{"formula": "orthorhombic ordered Zr0.5Ti0.5O2", "sg": "Cmmm", "xc": "LDA", "volume of the unit cell (12 atoms) [Å³]": 134.9}